DFT results

Ba2N2F (C2/c) (at 300 K) was studied in DFT-r2SCAN (remark: metallic, and in good metals electrons carry most of the heat; the lattice part leaves out scattering by electrons, so may be too high), where its κ_L along a in a single 100 nm grain equals 0.82 W/mK, its lattice contribution to the thermal conductivity along b within one grain of size 100 nm equals 1.7 W/mK and its intragrain lattice thermal conductivity along c for a grain size of 100 nm equals 1.9 W/mK. BeS (beryllium monosulfide) (P4_2/mnm) was studied in DFT-r2SCAN, where its volume equals 15.2 Å3/atom. Rb4LiSn8TeI2Cl17 (P1) was studied in HSEsol, where its volume equals 31.8 Å3/atom. Within DFT-PBEsol, a neutral fluorine vacancy (5-fold site) in ordered Rb1.5Na0.5BeF4 (P-3m1) (28-atom cell, from the pure elements) is found to have an energy of formation of 6.76 eV. Within DFT-r2SCAN, TaP4 (C2/c) is found to have a PDOS(E_F) of tantalum 5d orbitals per eV per atom of Ta of 1.08 and a PDOS(E_F) of phosphorus 3p orbitals per eV per atom of P of 0.11. La6MnBi2 (P-62m) was studied in r2SCAN+SOC, where its manganese orbital moment m_orb for S ∥ a equals -0.014 μB. Within r2SCAN+rVV10, Cs3InBi2 (Ibam) is found to have an energy above the hull (EAH) of 16 meV/atom, a cohesive energy (E_coh) of 2.22 eV atom⁻¹, a ρ_calc of 5.35 g cm⁻³ and a spin-orbit-corrected formation energy per atom of -0.536 eV atom⁻¹. Within DFT-PBEsol, CoPd7 (I4/mmm) is found to have a majority-spin plasma energy of 4.5 eV, a λ (majority spin) of 0.13, a spin-resolved λ_tr for the majority channel of 0.14, a ħω_p (minority spin) of 3.4 eV, a minority-spin density of states at the Fermi level of 1.15 per eV per atom and an electron-phonon coupling strength in the minority spin channel of 0.43. Sr2RhGe (R3m) was studied in r2SCAN+rVV10, where its real relative permittivity (n² − k²) at 633 nm equals -2.9 and its imaginary part of the dielectric function at 633 nm equals 6.1. Within DFT-HSE06, YbPdO3 (Cmcm) is found to have a max abs(m) in Yb atomic spheres of 0.98 μB, a max abs(m) in Pd atomic spheres of 0.54 μB and a max abs(m) in O atomic spheres of 0.20 μB. Within DFT-r2SCAN, Pb2TiO(AsO4)2 (P21/c) is found to have an average volume of lead atoms by Bader partitioning of 20.6 Å³, an average volume of titanium atoms by Bader partitioning of 7.1 Å³, an average volume of arsenic atoms by Bader partitioning of 7.6 Å³ and an average volume of oxygen atoms by Bader partitioning of 14.0 Å³. Within DFT-HSE06, lanthanum replacing hafnium adjacent to an oxygen vacancy in polar orthorhombic hafnium(IV) oxide (Pca2_1) is found to have a metastable (-/2-) charge transition level above the VBM of 5.42 eV, a metastable (-/2-) charge transition level below the CBM of 0.67 eV, a metastable (2-/3-) charge transition level above the VBM of 5.36 eV and a metastable (2-/3-) charge transition level below the CBM of 0.73 eV.